Calculated properties

With r2SCAN+U, we obtain for Co$_{3}$O$_{5}$F (space group #31) a F-site V$_{zz}$ of -14.0 ×10²¹ V/m² and an EFG asymmetry parameter η at the F site of 0.45.
With r2SCAN, we obtain for Sr$_{2}$Ni$_{2}$In (space group #15) a Sr-site V$_{zz}$ of 6.21 ×10²¹ V/m², an EFG asymmetry parameter η at the Sr site of 0.79, an absolute value of the nuclear quadrupole coupling constant of strontium of 45.8 MHz, a maximum strontium nuclear quadrupole resonance (NQR) frequency of 7.23 MHz, a Ni-site V$_{zz}$ of 0.65 ×10²¹ V/m² and an EFG asymmetry parameter η at the Ni site of 0.60.
With r2SCAN+rVV10, we obtain for Cs2TlAg3Cl6 (space group P4/mmm) a Cs-site V$_{zz}$ of 4.52 ×10²¹ V/m², an EFG asymmetry parameter η at the Cs site of 0.00, an absolute value of the nuclear quadrupole coupling constant of cesium of 0.375 MHz, a maximum cesium nuclear quadrupole resonance (NQR) frequency of 0.080 MHz, a Tl-site V$_{zz}$ of -0.44 ×10²¹ V/m² and an EFG asymmetry parameter η at the Tl site of 0.00.
With r2SCAN, we obtain for LaIr$_{4}$Se$_{8}$ (space group #166) a La-site V$_{zz}$ of 2.04 ×10²¹ V/m², an EFG asymmetry parameter η at the La site of 0.00, an absolute value of the nuclear quadrupole coupling constant of lanthanum of 10.2 MHz and a maximum lanthanum nuclear quadrupole resonance (NQR) frequency of 2.18 MHz.
With r2SCAN+rVV10, we obtain for Ra2ZnP2 (space group Ibam) a Ra-site V$_{zz}$ of -12.5 ×10²¹ V/m², an EFG asymmetry parameter η at the Ra site of 0.79, a Zn-site V$_{zz}$ of -0.25 ×10²¹ V/m², an EFG asymmetry parameter η at the Zn site of 0.74, an absolute value of the nuclear quadrupole coupling constant of zinc of 0.723 MHz and a maximum zinc nuclear quadrupole resonance (NQR) frequency of 0.200 MHz.
With r2SCAN, we obtain for Ba$_{3}$ScRu$_{2}$O$_{9}$ (space group #164) a Sc-site V$_{zz}$ of -0.11 ×10²¹ V/m², an EFG asymmetry parameter η at the Sc site of 0.00, an absolute value of the nuclear quadrupole coupling constant of scandium of 0.607 MHz and a maximum scandium nuclear quadrupole resonance (NQR) frequency of 0.130 MHz.
With r2SCAN+U, we obtain for TlCeMo2O8 (space group P-3m1) a Tl-site V$_{zz}$ of -10.7 ×10²¹ V/m², an EFG asymmetry parameter η at the Tl site of 0.00 and a Mo-site V$_{zz}$ of 0.00 ×10²¹ V/m².
With r2SCAN, we obtain for K2TlLaO4 (space group P2/m) a Tl-site V$_{zz}$ of 9.03 ×10²¹ V/m², an EFG asymmetry parameter η at the Tl site of 0.58, a La-site V$_{zz}$ of 16.0 ×10²¹ V/m², an EFG asymmetry parameter η at the La site of 0.16, an absolute value of the nuclear quadrupole coupling constant of lanthanum of 79.6 MHz and a maximum lanthanum nuclear quadrupole resonance (NQR) frequency of 17.0 MHz.
Calculations on TiP-type HfP (space group P63/mmc) with r2SCAN yield a Hf-site V$_{zz}$ of -8.25 ×10²¹ V/m², an EFG asymmetry parameter η at the Hf site of 0.00, an absolute value of the nuclear quadrupole coupling constant of hafnium of 672 MHz and a maximum hafnium nuclear quadrupole resonance (NQR) frequency of 144 MHz.
With r2SCAN+rVV10, we obtain for Cs$_{2}$RbTaPo$_{4}$ (space group #121) a Cs-site V$_{zz}$ of -9.16 ×10²¹ V/m², an EFG asymmetry parameter η at the Cs site of 0.28, an absolute value of the nuclear quadrupole coupling constant of cesium of 0.760 MHz, a maximum cesium nuclear quadrupole resonance (NQR) frequency of 0.162 MHz, a Rb-site V$_{zz}$ of -5.11 ×10²¹ V/m² and an EFG asymmetry parameter η at the Rb site of 0.00.
Calculations on Ti8MnSn2 (space group Immm) with r2SCAN yield a Mn-site V$_{zz}$ of 5.93 ×10²¹ V/m², an EFG asymmetry parameter η at the Mn site of 0.27, an absolute value of the nuclear quadrupole coupling constant of manganese of 47.3 MHz, a maximum manganese nuclear quadrupole resonance (NQR) frequency of 14.0 MHz, a Sn-site V$_{zz}$ of 4.31 ×10²¹ V/m² and an EFG asymmetry parameter η at the Sn site of 0.82.
With r2SCAN+rVV10, we obtain for LuSeAt (space group #59) a Lu-site V$_{zz}$ of -0.81 ×10²¹ V/m², an EFG asymmetry parameter η at the Lu site of 0.09, an absolute value of the nuclear quadrupole coupling constant of lutetium of 68.3 MHz, a maximum lutetium nuclear quadrupole resonance (NQR) frequency of 14.6 MHz, a Se-site V$_{zz}$ of 1.65 ×10²¹ V/m² and an EFG asymmetry parameter η at the Se site of 0.58.
Calculations on C10H17AuCuN6O (space group P-1) with r2SCAN+rVV10 yield a Cu-site V$_{zz}$ of -8.06 ×10²¹ V/m², an EFG asymmetry parameter η at the Cu site of 0.27, an absolute value of the nuclear quadrupole coupling constant of copper of 42.9 MHz, a maximum copper nuclear quadrupole resonance (NQR) frequency of 21.7 MHz, an O-site V$_{zz}$ of 10.7 ×10²¹ V/m² and an EFG asymmetry parameter η at the O site of 0.91.
With r2SCAN+rVV10, we obtain for Ca$_{2}$YHfBi$_{4}$ (space group #10) an Y-site V$_{zz}$ of -1.25 ×10²¹ V/m², an EFG asymmetry parameter η at the Y site of 0.70, a Hf-site V$_{zz}$ of -3.84 ×10²¹ V/m², an EFG asymmetry parameter η at the Hf site of 0.80, an absolute value of the nuclear quadrupole coupling constant of hafnium of 313 MHz and a maximum hafnium nuclear quadrupole resonance (NQR) frequency of 62.5 MHz.
Calculations on NaLi2BP2O8 (space group P-1) with r2SCAN yield a Na-site V$_{zz}$ of -1.00 ×10²¹ V/m², an EFG asymmetry parameter η at the Na site of 0.07, an absolute value of the nuclear quadrupole coupling constant of sodium of 2.51 MHz, a maximum sodium nuclear quadrupole resonance (NQR) frequency of 1.26 MHz, a B-site V$_{zz}$ of 0.31 ×10²¹ V/m² and an EFG asymmetry parameter η at the B site of 0.65.
With r2SCAN, we obtain for NbRh5Pt6 (space group Immm) a Nb-site V$_{zz}$ of -0.71 ×10²¹ V/m², an EFG asymmetry parameter η at the Nb site of 0.89, an absolute value of the nuclear quadrupole coupling constant of niobium of 5.47 MHz and a maximum niobium nuclear quadrupole resonance (NQR) frequency of 0.849 MHz.
With r2SCAN, we obtain for Gd$_{5}$O$_{4}$(TeO$_{3}$)$_{2}$Br$_{3}$ (space group #12) a Te-site V$_{zz}$ of -48.1 ×10²¹ V/m² and an EFG asymmetry parameter η at the Te site of 0.17.
With r2SCAN, we obtain for MgPtZn$_{2}$ (space group #139) a Mg-site V$_{zz}$ of 2.07 ×10²¹ V/m², an EFG asymmetry parameter η at the Mg site of 0.00, an absolute value of the nuclear quadrupole coupling constant of magnesium of 9.97 MHz, a maximum magnesium nuclear quadrupole resonance (NQR) frequency of 2.99 MHz, a Zn-site V$_{zz}$ of -3.64 ×10²¹ V/m² and an EFG asymmetry parameter η at the Zn site of 0.00.
Calculations on Y3PtGa3Sn2 (space group P-62m) with r2SCAN yield a Sn-site V$_{zz}$ of -20.4 ×10²¹ V/m² and an EFG asymmetry parameter η at the Sn site of 0.00.
With r2SCAN, we obtain for palladium monoselenide (space group #194) a Se-site V$_{zz}$ of -1.93 ×10²¹ V/m² and an EFG asymmetry parameter η at the Se site of 0.00.
With r2SCAN, we obtain for EuPd2As2 (space group I4/mmm) a Eu-site V$_{zz}$ of -2.25 ×10²¹ V/m², an EFG asymmetry parameter η at the Eu site of 0.10, an absolute value of the nuclear quadrupole coupling constant of europium of 49.0 MHz, a maximum europium nuclear quadrupole resonance (NQR) frequency of 14.7 MHz, an As-site V$_{zz}$ of 14.0 ×10²¹ V/m² and an EFG asymmetry parameter η at the As site of 0.00.
With r2SCAN, we obtain for Sc$_{5}$Hf$_{2}$Zr$_{4}$ (space group #12) a Hf-site V$_{zz}$ of 13.6 ×10²¹ V/m², an EFG asymmetry parameter η at the Hf site of 0.71, an absolute value of the nuclear quadrupole coupling constant of hafnium of 1110 MHz and a maximum hafnium nuclear quadrupole resonance (NQR) frequency of 225 MHz.
With r2SCAN+rVV10, we obtain for C$_{9}$H$_{12}$N$_{2}$O (space group #4) an O-site V$_{zz}$ of -13.9 ×10²¹ V/m², an EFG asymmetry parameter η at the O site of 0.49, an absolute value of the nuclear quadrupole coupling constant of oxygen of 8.58 MHz and a maximum oxygen nuclear quadrupole resonance (NQR) frequency of 2.47 MHz.
With r2SCAN+rVV10, we obtain for Sn3Bi (space group Immm) a Bi-site V$_{zz}$ of -20.5 ×10²¹ V/m², an EFG asymmetry parameter η at the Bi site of 0.47, an absolute value of the nuclear quadrupole coupling constant of bismuth of 209 MHz and a maximum bismuth nuclear quadrupole resonance (NQR) frequency of 34.2 MHz.